r²SCAN run on Sc5GaGe2 in I4/mcm finished: Sc 3d projected DOS at the Fermi level (states/eV per Sc atom) = 0.60, Ga 4s projected DOS at the Fermi level (states/eV per Ga atom) = 0.002, Ga 4p projected DOS at the Fermi level (states/eV per Ga atom) = 0.13, Ge 4s projected DOS at the Fermi level (states/eV per Ge atom) = 0.011, Ge 4p projected DOS at the Fermi level (states/eV per Ge atom) = 0.12
r²SCAN run on Na2Cr3Te2Se4 in C2/m finished: Cr 3d projected DOS at the Fermi level (states/eV per Cr atom) = 0.17, Te 5s projected DOS at the Fermi level (states/eV per Te atom) = 0.002, Te 5p projected DOS at the Fermi level (states/eV per Te atom) = 0.53, Se 4p projected DOS at the Fermi level (states/eV per Se atom) = 0.28
r²SCAN run on Cu8Ag in Immm finished: Cu 3d projected DOS at the Fermi level (states/eV per Cu atom) = 0.097, Ag 4d projected DOS at the Fermi level (states/eV per Ag atom) = 0.046
r2SCAN+U run on Hg2MoF5 in #12 finished: Hg 5d projected DOS at the Fermi level (states/eV per Hg atom) = 0.008, Mo 4d projected DOS at the Fermi level (states/eV per Mo atom) = 0.38, F 2p projected DOS at the Fermi level (states/eV per F atom) = 0.022
r²SCAN run on Pd4PtCu3 in #71 finished: Pd 4d projected DOS at the Fermi level (states/eV per Pd atom) = 1.03, Pt 5d projected DOS at the Fermi level (states/eV per Pt atom) = 1.05, Cu 3d projected DOS at the Fermi level (states/eV per Cu atom) = 0.17
r²SCAN run on Rh2Ir3Cu in C2/c finished: Rh 4d projected DOS at the Fermi level (states/eV per Rh atom) = 1.38, Ir 5d projected DOS at the Fermi level (states/eV per Ir atom) = 1.11, Cu 3d projected DOS at the Fermi level (states/eV per Cu atom) = 0.46
r²SCAN run on CaCoSi2 in #63 finished: Ca 3d projected DOS at the Fermi level (states/eV per Ca atom) = 0.24, Co 3d projected DOS at the Fermi level (states/eV per Co atom) = 0.57, Si 3p projected DOS at the Fermi level (states/eV per Si atom) = 0.22
r²SCAN run on Zr2Co2Pd in #127 finished: Zr 4d projected DOS at the Fermi level (states/eV per Zr atom) = 0.69, Co 3d projected DOS at the Fermi level (states/eV per Co atom) = 0.40, Pd 4d projected DOS at the Fermi level (states/eV per Pd atom) = 0.14
r²SCAN run on LaCo4Ge6 in #121 finished: La 5d projected DOS at the Fermi level (states/eV per La atom) = 0.28, La 4f projected DOS at the Fermi level (states/eV per La atom) = 0.067, Co 3d projected DOS at the Fermi level (states/eV per Co atom) = 0.73, Ge 4s projected DOS at the Fermi level (states/eV per Ge atom) = 0.023, Ge 4p projected DOS at the Fermi level (states/eV per Ge atom) = 0.23
r²SCAN run on Sc5Sn3Si in #193 finished: Sc 3d projected DOS at the Fermi level (states/eV per Sc atom) = 0.71, Sn 5s projected DOS at the Fermi level (states/eV per Sn atom) = 0.007, Sn 5p projected DOS at the Fermi level (states/eV per Sn atom) = 0.26, Si 3p projected DOS at the Fermi level (states/eV per Si atom) = 0.25
r²SCAN run on VFe4Co in P4/mmm finished: V 3d projected DOS at the Fermi level (states/eV per V atom) = 0.43, Fe 3d projected DOS at the Fermi level (states/eV per Fe atom) = 0.45, Co 3d projected DOS at the Fermi level (states/eV per Co atom) = 0.27
r²SCAN run on LaRhC2 in P41 finished: La 5d projected DOS at the Fermi level (states/eV per La atom) = 0.079, La 4f projected DOS at the Fermi level (states/eV per La atom) = 0.013, Rh 4d projected DOS at the Fermi level (states/eV per Rh atom) = 0.082, C 2p projected DOS at the Fermi level (states/eV per C atom) = 0.028
r²SCAN run on TmCo6Ge6 in #191 finished: Tm 5d projected DOS at the Fermi level (states/eV per Tm atom) = 0.16, Co 3d projected DOS at the Fermi level (states/eV per Co atom) = 0.36, Ge 4s projected DOS at the Fermi level (states/eV per Ge atom) = 0.009, Ge 4p projected DOS at the Fermi level (states/eV per Ge atom) = 0.095
r²SCAN run on Pt2CdZn in #123 finished: Pt 5d projected DOS at the Fermi level (states/eV per Pt atom) = 0.18, Cd 4d projected DOS at the Fermi level (states/eV per Cd atom) = 0.008, Zn 3d projected DOS at the Fermi level (states/eV per Zn atom) = 0.009
r²SCAN run on LaZn2GaGe in #129 finished: La 5d projected DOS at the Fermi level (states/eV per La atom) = 0.26, La 4f projected DOS at the Fermi level (states/eV per La atom) = 0.072, Zn 3d projected DOS at the Fermi level (states/eV per Zn atom) = 0.006, Ga 4s projected DOS at the Fermi level (states/eV per Ga atom) = 0.047, Ga 4p projected DOS at the Fermi level (states/eV per Ga atom) = 0.16, Ge 4s projected DOS at the Fermi level (states/eV per Ge atom) = 0.008
r²SCAN run on Sc2Ir12P7 in #174 finished: Sc 3d projected DOS at the Fermi level (states/eV per Sc atom) = 0.43, Ir 5d projected DOS at the Fermi level (states/eV per Ir atom) = 0.56, P 3p projected DOS at the Fermi level (states/eV per P atom) = 0.17
r²SCAN run on Th3P4-type La3S4 finished: La 5d projected DOS at the Fermi level (states/eV per La atom) = 1.43, La 4f projected DOS at the Fermi level (states/eV per La atom) = 0.47, S 3p projected DOS at the Fermi level (states/eV per S atom) = 0.11
r²SCAN run on TaNi4Au in #216 finished: Ta 5d projected DOS at the Fermi level (states/eV per Ta atom) = 0.44, Ni 3d projected DOS at the Fermi level (states/eV per Ni atom) = 0.74, Au 5d projected DOS at the Fermi level (states/eV per Au atom) = 0.075
r²SCAN run on FeCo6 in I4/mmm finished: Fe 3d projected DOS at the Fermi level (states/eV per Fe atom) = 0.35, Co 3d projected DOS at the Fermi level (states/eV per Co atom) = 0.77
r²SCAN run on Gd10Si8O3 in #191 finished: Gd 5d projected DOS at the Fermi level (states/eV per Gd atom) = 0.38, Gd 4f projected DOS at the Fermi level (states/eV per Gd atom) = 0.030, Si 3p projected DOS at the Fermi level (states/eV per Si atom) = 0.14, O 2p projected DOS at the Fermi level (states/eV per O atom) = 0.021
r²SCAN run on Ce3Pt3In2Sn in #38 finished: Sn 5p projected DOS at the Fermi level (states/eV per Sn atom) = 0.45
r²SCAN run on Ca3MnTa3N8 in #166 finished: Ca 3d projected DOS at the Fermi level (states/eV per Ca atom) = 0.14, Mn 3d projected DOS at the Fermi level (states/eV per Mn atom) = 0.34, Ta 5d projected DOS at the Fermi level (states/eV per Ta atom) = 0.38, N 2p projected DOS at the Fermi level (states/eV per N atom) = 0.066
r²SCAN run on Ca2AuGa4Al3 in P-4m2 finished: Ca 3d projected DOS at the Fermi level (states/eV per Ca atom) = 0.21, Au 5d projected DOS at the Fermi level (states/eV per Au atom) = 0.091, Ga 4s projected DOS at the Fermi level (states/eV per Ga atom) = 0.044, Ga 4p projected DOS at the Fermi level (states/eV per Ga atom) = 0.23, Al 3p projected DOS at the Fermi level (states/eV per Al atom) = 0.13
r²SCAN run on Y8Sn5P in #82 finished: Y 4d projected DOS at the Fermi level (states/eV per Y atom) = 0.96, Sn 5s projected DOS at the Fermi level (states/eV per Sn atom) = 0.006, Sn 5p projected DOS at the Fermi level (states/eV per Sn atom) = 0.077, P 3p projected DOS at the Fermi level (states/eV per P atom) = 0.046
r2SCAN+rVV10 run on Ba2Rh3Bi5 in #72 finished: Ba 5d projected DOS at the Fermi level (states/eV per Ba atom) = 0.22, Rh 4d projected DOS at the Fermi level (states/eV per Rh atom) = 0.57, Bi 6s projected DOS at the Fermi level (states/eV per Bi atom) = 0.042, Bi 6p projected DOS at the Fermi level (states/eV per Bi atom) = 0.32
r²SCAN run on Ag12GaAl3 in #123 finished: Ag 4d projected DOS at the Fermi level (states/eV per Ag atom) = 0.053, Ga 4s projected DOS at the Fermi level (states/eV per Ga atom) = 0.099, Ga 4p projected DOS at the Fermi level (states/eV per Ga atom) = 0.58, Al 3p projected DOS at the Fermi level (states/eV per Al atom) = 0.54
r²SCAN run on CsCl-type YbPd finished: Yb 5d projected DOS at the Fermi level (states/eV per Yb atom) = 0.31, Yb 4f projected DOS at the Fermi level (states/eV per Yb atom) = 3.87, Pd 4d projected DOS at the Fermi level (states/eV per Pd atom) = 0.14
r²SCAN run on Ti2FeAu in #123 finished: Ti 3d projected DOS at the Fermi level (states/eV per Ti atom) = 0.86, Fe 3d projected DOS at the Fermi level (states/eV per Fe atom) = 0.38, Au 5d projected DOS at the Fermi level (states/eV per Au atom) = 0.15
r²SCAN run on PdGa6 in #63 finished: Pd 4d projected DOS at the Fermi level (states/eV per Pd atom) = 0.16, Ga 4s projected DOS at the Fermi level (states/eV per Ga atom) = 0.080, Ga 4p projected DOS at the Fermi level (states/eV per Ga atom) = 0.22
r²SCAN run on Hf3Ir5B2 in #127 finished: Hf 5d projected DOS at the Fermi level (states/eV per Hf atom) = 0.23, Ir 5d projected DOS at the Fermi level (states/eV per Ir atom) = 0.21, B 2p projected DOS at the Fermi level (states/eV per B atom) = 0.14
r²SCAN run on Sc3Pd5 in #65 finished: Sc 3d projected DOS at the Fermi level (states/eV per Sc atom) = 0.63, Pd 4d projected DOS at the Fermi level (states/eV per Pd atom) = 0.17
r2SCAN+rVV10 run on Sr4BiAs2 in #122 finished: Sr 4d projected DOS at the Fermi level (states/eV per Sr atom) = 0.32, Bi 6s projected DOS at the Fermi level (states/eV per Bi atom) = 0.007, Bi 6p projected DOS at the Fermi level (states/eV per Bi atom) = 1.86, As 4s projected DOS at the Fermi level (states/eV per As atom) = 0.008, As 4p projected DOS at the Fermi level (states/eV per As atom) = 1.19